Simulation summary

Within r²SCAN, CdZn3Se2STe (Cm) is found to have a lowest zone-center optical phonon frequency (negative if imaginary) of 54.83 cm⁻¹.

C8H8Br4 (P21/c) was studied in PET-OMat-S+D3(BJ) (machine-learned potential), where its lowest zone-center optical phonon frequency (negative if imaginary) equals 24.50 cm⁻¹.